Task: estimate the AM05 result for famatinite Cu<sub>3</sub>SbS<sub>4</sub> (I-42m).
Answer: cell volume 310.5 Å³, number of formula units Z 2 and volume per atom 19.41 Å³

Task: estimate the r2SCAN+D4 result for (SCl<sub>2</sub>)(POCl<sub>3</sub>) (C2/m).
Answer: volume of the unit cell (32 atoms) 860.5 Å³ and volume per atom 26.89 Å³

Q: What does DFT-PBEsol give for ordered Ga<sub>0.25</sub>Sc<sub>0.75</sub>N (P-43m)?
A: The conventional cell volume is 108.1 Å³, the number of atoms in the cell is 8 and the volume per atom is 13.52 Å³.

Task: estimate the r2SCAN+rVV10 result for Hg<sub>2</sub>AsCl<sub>2</sub> (C2/m).
Answer: volume of the conventional unit cell 1015 Å³, number of formula units Z 8 and volume per atom 25.38 Å³

Task: estimate the PET-OMat-S+D3(BJ) (machine-learned potential) result for ZrW<sub>2</sub>O<sub>8</sub> (zirconium tungstate) (P-3m1).
Answer: volume of the unit cell 189.1 Å³ and number of atoms in the cell 11

Task: estimate the DFT-PBEsol result for PtNiGe<sub>2</sub> (Pmc2<sub>1</sub>).
Answer: conventional cell volume (8 atoms) 120.3 Å³

Q: What does DFT-PBEsol give for KCP (Cc)?
A: The unit cell volume (Z = 4) is 366.9 Å³.

Task: estimate the PET-MAD-S 1.6 (machine-learned potential) result for Ti4MoN4 (I4/m).
Answer: cell volume (18 atoms) 186.9 Å³

Task: estimate the DFT-PBEsol result for Na<sub>2</sub>SrMgBi<sub>2</sub> (P-4m2).
Answer: unit cell volume 203.1 Å³ and number of atoms in the cell 6

Task: estimate the OFR2 result for Ti<sub>5</sub>Ge<sub>3</sub> (P6<sub>3</sub>/mcm).
Answer: conventional cell volume (Z = 2) 252.3 Å³ and volume per atom 15.77 Å³

Task: estimate the DFT (r2SCAN) result for Ba<sub>2</sub>PtAu (Amm2).
Answer: unit cell volume (Z = 2) 252.1 Å³

Q: What does DFT-PBEsol give for PbHg<sub>3</sub>S<sub>4</sub> (P-43m)?
A: The cell volume V is 220.8 Å³, the number of atoms in the cell is 8 and the volume per atom is 27.60 Å³.

Q: What does DFT (r2SCAN) give for Co<sub>2</sub>P (dicobalt phosphide) (Fm-3m)?
A: The volume of the conventional unit cell is 133.1 Å³, the number of atoms in the cell is 12 and the volume per atom is 11.09 Å³.

Q: What does DFT (r2SCAN) give for Ti2AlC (R-3m)?
A: The volume of the unit cell (hexagonal axes, 24 atoms) is 332.2 Å³.

Task: estimate the DFT-PBE result for ScNbGa (P4/nmm).
Answer: volume of the conventional unit cell (Z = 2) 117.2 Å³

Task: estimate the PET-OMAD-S (machine-learned potential) result for SrMgCu<sub>2</sub>Zn<sub>2</sub> (P-3m1).
Answer: unit cell volume (6 atoms) 113.5 Å³ and volume per atom 18.91 Å³

Task: estimate the DFT (r2SCAN) result for ThMgAsN (P4/nmm).
Answer: volume of the conventional unit cell (Z = 2) 161.4 Å³ and volume per atom 20.17 Å³

Task: estimate the HSE12 result for rock-salt lead selenide (Fm-3m).
Answer: cell volume V 234.6 Å³ and number of formula units Z 4

Task: estimate the MACE-MPA-0 (machine-learned potential) result for Li<sub>5</sub>Pd (P-62m).
Answer: cell volume (6 atoms) 97.52 Å³

Task: estimate the DFT-PBEsol result for Hf<sub>3</sub>ZrMoWN<sub>6</sub> (R3).
Answer: volume of the unit cell (hexagonal axes) 400.9 Å³ and number of atoms in the cell 36

Task: estimate the vdW-DF3-opt1 result for CaMgPCl (R-3m).
Answer: cell volume V (hexagonal axes, 24 atoms) 554.6 Å³

Task: estimate the HSE06+D3 result for KSbI<sub>4</sub> (C2/m).
Answer: unit cell volume 482.9 Å³ and number of formula units Z 2

Q: What does DFT-PBE give for Fe<sub>4</sub>Co<sub>3</sub>Pt (P4/mmm)?
A: The conventional cell volume (Z = 1) is 97.82 Å³ and the volume per atom is 12.23 Å³.

Q: What does PET-OMat-S (machine-learned potential) give for NaLi<sub>2</sub>PBr<sub>6</sub> (R-3)?
A: The unit cell volume (hexagonal axes, 30 atoms) is 820.5 Å³ and the volume per atom is 27.35 Å³.

Q: What does r2SCAN+rVV10 give for K2LiBP2 (P21/c, #14)?
A: The cell volume V (24 atoms) is 585.1 Å³.

Task: estimate the DFT (r2SCAN) result for CdO (cadmium oxide) (Cmc2<sub>1</sub>).
Answer: cell volume (8 atoms) 131.8 Å³ and volume per atom 16.47 Å³

Q: What does r2SCAN+U give for Sr<sub>3</sub>MnSbF<sub>5</sub> (P6<sub>3</sub>mc)?
A: The cell volume V (Z = 2) is 394.6 Å³ and the volume per atom is 19.73 Å³.

Q: What does B3LYP give for BaHo<sub>2</sub>CuO<sub>5</sub> (Pnma)?
A: The volume of the unit cell (Z = 4) is 502.9 Å³ and the volume per atom is 13.97 Å³.

Q: What does SOGGA give for Al<sub>4</sub>P<sub>2</sub>AsSb (I-4)?
A: The unit cell volume is 365.5 Å³ and the number of formula units Z is 2.

Q: What does DFT (r2SCAN) give for Mg4IrAg2 (R-3m)?
A: The volume of the unit cell (hexagonal axes, 21 atoms) is 392.5 Å³.

Task: estimate the PET-OMat-S (machine-learned potential) result for LiZr2Mo (P4/mmm).
Answer: conventional cell volume (4 atoms) 78.51 Å³ and volume per atom 19.63 Å³

Q: What does DFT-PBE give for Ru<sub>2</sub>HfSi (Fm-3m)?
A: The volume of the conventional unit cell (Z = 4) is 237.0 Å³.